Calculated properties

Ga2AlAs3 (Cmc21) was studied in DFT-PBEsol, where its computed E$_{g}$ (direct) equals 0.828 eV.